Calculated properties

Formula  Symmetry  Theory  Result
Sr3Fe2O7  I4/mmm  r²SCAN  energy above the convex hull 0.0 meV atom⁻¹; cohesion energy 5.31 eV atom⁻¹; DOS at the Fermi level 0.12 per eV per atom; unrenormalised electronic heat capacity coefficient 3.4 mJ/(mol K²); density ρ 5.49 g cm⁻³
GdCdSn2  P4/mmm, No. 123  r²SCAN  energy above the convex hull 0.0 meV atom⁻¹; cohesion energy 3.36 eV atom⁻¹; DOS at the Fermi level 0.38 per eV per atom; unrenormalised electronic heat capacity coefficient 3.52 mJ/(mol K²); density ρ 8.42 g cm⁻³; DFT+SOC formation energy -0.463 eV atom⁻¹